Calculated properties

[DFT-r2SCAN] Sc3PdCu2In3 in P-62m: DOS(EF) = 0.49 per eV per atom
[r2SCAN+rVV10] Ba5P9 in Fdd2 (remark: without LO-TO splitting): ω_max(Γ) = 472 1/cm
[DFT-r2SCAN] tetragonal Y4UAs5 in I4/m: average Bader volume per Y atom = 15.7 Å³, average Bader volume per U atom = 21.9 Å³, average Bader volume per As atom = 32.7 Å³
[r2SCAN shifted to the HSE06 gap] orthorhombic Ca2US4 in Pbam: calculated absorption threshold measured from the band-gap energy = 0.27 eV, threshold energy for direct absorption of 10 per micrometer = 3.37 eV, α at 589 nm (direct transitions only) = 0.00 per μm, maximum theoretical PV efficiency for a 0.5-micrometer-thick absorber (direct absorption only) = 8.1 %
[r2SCAN+rVV10] CON6 in Pnma: bulk modulus = 12 GPa
[DFT-r2SCAN] orthorhombic SrIrO4 in Pbcm: EFG Vzz (Sr) = 6.07 ×10²¹ V/m², Sr-site field-gradient asymmetry parameter = 0.74, Sr NQCC (absolute value) = 44.8 MHz, max. NQR freq. (Sr) = 7.12 MHz
[DFT-PBEsol] orthorhombic MgCN2 in Pnma, at a pressure of 1.5 GPa (remark: without LO-TO splitting): ω_max(Γ) = 2155 1/cm
[DFT-HSE06] Ti5Pt4Al in P4/mmm: lowest optical phonon frequency at Γ (imaginary shown as negative) = 52.35 1/cm
[DFT-r2SCAN] MgIr2Ga in P4/mmm: absorption cross section per unit volume of a small sphere in water from 400 to 700 nm = 17 μm²/μm³, absorption cross section per unit volume of a small sphere in water from 700 to 1350 nm = 9.5 μm²/μm³
[the study of a defect in DD-RSH-CAM (on r2SCAN's structures)] monoclinic HgMoO4 in C2/c, hydrogen interstitial: depth of the deepest CTL from the closest band edge (DD-RSH-CAM functional) = 1.57 eV, EC − ED of interstitial hydrogen (DD-RSH-CAM) = 1.57 eV
[r2SCAN+D3(BJ)-ATM] rhombohedral In3GaSe2S2 in R3m: E_form = -0.70 eV/atom
[r2SCAN+rVV10] Co3IrTe8 in C2/m: ε2 at 3 eV excluding the intraband (Drude) term = 9.7, ε2 at 5 eV excluding the intraband (Drude) term = 7.3